{"compound": "non-crystalline O0.6667Hf0.1667Si0.1667", "system": "Ti_Si defect, ⟨…⟩ over sites", "method": "HSE", "remark": "this method missed its lab check; a learned potential made the glass; often inside a band", "vertical transition level (0 → -1) relative to the valence band maximum [eV]": 5.92, "unrelaxed charge transition level, energy below E_CBM, 0 → -1 in the 0 geometry [eV]": 0.01}
{"compound": "tetragonal NaH2N", "space_group": "P-42_1m", "system": "-1.5% biaxial strain parallel to (001)", "method": "HSE06+D3", "remark": "doubtful: two programs disagree under rVV10", "unit-cell parameter c [Å]": 4.191}
{"compound": "orthorhombic LaRhIrAl5", "space_group": "Imm2", "method": "r²SCAN", "La-site Vzz [×10²¹ V/m²]": 16.2, "EFG asymmetry parameter η at the La site": 0.22, "magnitude of the La quadrupole coupling constant [MHz]": 80.7, "highest La NQR frequency [MHz]": 17.2, "Rh-site Vzz [×10²¹ V/m²]": 1.30}
{"compound": "Rb2Se(110) [Fm-3m]/LiC(101) [Immm] stack", "method": "r²SCAN+rVV10 with HSE06 band edges", "valence band lineup (film measured from the substrate) [eV]": 2.18, "conduction band lineup (film measured from the substrate) [eV]": 0.166}
{"compound": "hexagonal lanthanum fluoride", "space_group": "P6_3/mmc", "method": "r²SCAN", "E above hull [meV atom⁻¹]": 19, "atomization energy per atom [eV/atom]": 6.13, "calculated density [g cm⁻³]": 5.92, "measured": "LaF3 (P-3c1): cohesive energy = 6.13 eV per atom (heats of formation), density = 5.93 g/cm³"}
{"compound": "cubic Tl4Pa3SbO12", "space_group": "Im-3m", "method": "r²SCAN shifted to the HSE06 gap", "zero-frequency electronic refractive index": 2.30, "electronic contribution to the dielectric constant": 5.29, "refractive index n (λ = 589 nm)": 2.39, "Abbe number Vd": 19, "direct absorption edge (α = 1 μm⁻¹) [eV]": 3.65, "calculated absorption onset energy minus bandgap [eV]": 0.11}
{"compound": "La2Au3AgAl4", "space_group": "C222", "system": "Pb substituting for Al (site 2 of 3), 1 in 12", "method": "r²SCAN+SOC", "substitution energy [eV]": 1.13}
{"compound": "β-nickel pyroarsenate", "space_group": "C2/m", "method": "HSE", "maximum magnitude of the atomic-sphere moment μ(Ni) [Bohr magnetons]": 1.74}